First-principles data

Calculations on Co2AlSi2 (space group P-3m1) with r2SCAN yield a cell volume V (5 atoms) of 60.17 Å³.

Calculations on orthorhombic HfVCN (space group Pmn2₁) with r2SCAN yield a cell volume V (Z = 2) of 86.87 Å³ and a volume per atom of 10.86 Å³.

With HSE06, we obtain for cubic ZrTiF₆ (space group Fm3̄m) a cell volume V of 563.5 Å³ and a number of atoms in the cell of 32.

With r2SCAN, we obtain for Nb4TiCN4 (space group R3m) a cell volume V (hexagonal axes) of 318.5 Å³ and a number of formula units Z of 3.